Calculated properties

PET-MAD-S 1.6 (machine-learned potential) run on Al2Ga5InAs8 [Cm] finished: cell volume = 753.3 Å³, number of formula units Z = 2, volume per atom = 23.54 Å³
LDA run on L10 PtFe finished: cell volume (2 atoms) = 25.97 Å³